1. monoclinic CdRuO₄ (P2/c), temperature: 300: HSE06 4ph share of the total scattering rate of heat-carrying phonons at 300 K (HSE06 phonon BTE) 9.0 %, phonon mean free path at 50% cumulative lattice thermal conductivity at 300 K (BTE, HSE06) 8.4 nm
2. MgTa4VO12 (P1), temperature: 300: HSE06 4ph share of the total scattering rate of heat-carrying phonons at 300 K (HSE06 phonon BTE) 4.9 %, phonon mean free path at 50% cumulative lattice thermal conductivity at 300 K (BTE, HSE06) 44.2 nm
3. orthorhombic Cr₂SiO₄ (Fddd), temperature: 300: HSE06 4ph share of the total scattering rate of heat-carrying phonons at 300 K (HSE06 phonon BTE) 10.4 %, phonon mean free path at 50% cumulative lattice thermal conductivity at 300 K (BTE, HSE06) 51.4 nm